amorphous TaNbPdB (atomic ratio Ta:Nb:Pd:B = 62:23:7:8) by DFT (r2SCAN) (remark: a learned potential made the glass) → Kubo-Greenwood resistivity at 300 K 149 μΩ cm